With DFT (r2SCAN), we obtain for Na2Fe2OSe2 (I4/mmm) (at 300 K) an intragranular κ_lat along the a axis (grain size 100 nm) of 3.2 W/m·K, a lattice thermal conductivity along the b axis within a single 100 nm grain of 3.2 W/m·K and a phonon thermal conductivity in the c direction inside one 100 nm grain of 1.1 W/m·K.